Simulation summary

We ran r2SCAN meta-GGA on Y2CoTi2N5 in P-1 and found that its energy change from FM to the most stable non-FM ordering is -8 meV per magnetic atom.